Simulation summary

| crystal | symmetry | method | result |
|---|---|---|---|
| Al2AsSb | No. 156 | GGA-PBE | unit-cell volume 107.7 Å³; number of atoms in the cell 4 |
| Sr4Ni2O7 | C2/m | r²SCAN | unit cell volume (26 atoms) 355.4 Å³; volume per atom 13.67 Å³ |
| Ag8Ni | I4/mmm | vdW-DF-cx | unit cell volume 292.7 Å³; number of formula units Z 2; volume per atom 16.26 Å³ |
| Zr9W3MoCo | No. 194 | GGA-PBE | volume of the conventional unit cell 567.6 Å³; number of formula units Z 2 |
| Cr2GaC MAX phase | No. 194 | DFT-LDA | unit-cell volume 83.68 Å³; number of atoms in the cell 8 |
| NaKTe | No. 216 | AM05 | unit-cell volume (12 atoms) 474.1 Å³ |
| SrCoCu4 | No. 187 | GGA-PBEsol | conventional cell volume 89.76 Å³; number of atoms in the cell 6 |
| TlIO4 | No. 88 | r²SCAN | unit cell volume (Z = 4) 442.3 Å³; volume per atom 18.43 Å³ |
| Al3As2Sb | I-4m2 | GGA-PBEsol | volume of the unit cell 298.8 Å³; number of formula units Z 2; volume per atom 24.90 Å³ |
| Nd3MgO | No. 221 | r2SCAN+rVV10 | volume of the conventional unit cell 124.8 Å³; number of atoms in the cell 5 |
| octafluoronaphthalene (C10F8) | - | r2SCAN+D4 | volume of the conventional unit cell (36 atoms) 432.2 Å³ |
| CrP | No. 109 | r²SCAN | unit cell volume 96.91 Å³; number of atoms in the cell 8 |
| BaCuBS3 | No. 14 | r²SCAN | volume of the conventional unit cell (24 atoms) 542.6 Å³; volume per atom 22.61 Å³ |
| Ca5Fe3O8 | No. 22 | r2SCAN+U | unit-cell volume (64 atoms) 794.2 Å³ |
| ScTi2Ir2 | No. 139 | r²SCAN | unit-cell volume 184.1 Å³; number of formula units Z 2 |
| InB3Sb2As2 | No. 38 | DFT-LDA | volume of the unit cell 298.9 Å³; number of formula units Z 2 |
| SrPtI6 | No. 166 | PET-OMat-S+D3(BJ) (machine-learned potential) | unit cell volume (hexagonal axes) 1013 Å³; number of atoms in the cell 24; volume per atom 42.21 Å³ |
| Na2PtSe2 | No. 36 | r²SCAN | unit cell volume (Z = 4) 450.7 Å³ |
| Rb3As | No. 194 | r2SCAN+rVV10 | unit cell volume 333.8 Å³; number of formula units Z 2 |
| NaAg2AsS4 | No. 121 | SevenNet-l3i5 (machine-learned potential) | volume of the conventional unit cell 386.4 Å³; number of formula units Z 2 |
| HfTiO4 | P-4m2 | PET-OMat-S (machine-learned potential) | cell volume V (6 atoms) 64.28 Å³; volume per atom 10.71 Å³ |
| γ-ZrH | P42/mmc | r²SCAN | cell volume V (4 atoms) 52.44 Å³ |
| HfAlSe | No. 129 | MACE-MPA-0 (machine-learned potential) | unit cell volume (Z = 2) 116.6 Å³ |
| CdHgZn2Te4 | P3m1 | GGA-PBEsol | unit cell volume 248.4 Å³; number of atoms in the cell 8; volume per atom 31.05 Å³ |